Calculated properties

With DFT (r2SCAN), we obtain for Ti<sub>3</sub>TaC<sub>4</sub> (space group Pm-3m) a superconducting temperature at other mu star (0.10) of 1.2 K and a superconducting temperature at other mu star (0.16) of 0.12 K.
With DFT (r2SCAN), we obtain for LaMg4Ga3 (space group P4/mmm) a superconducting temperature at other mu star (0.10) of 0.00 K and a superconducting temperature at other mu star (0.16) of 0.00 K.